DFT results

Formula & Symmetry & Theory & Polarization-dependent reflectance difference (800 nm) [points] \\
\hline
Ti7Ge2N10 & P-3m1 & r²SCAN & 1 \\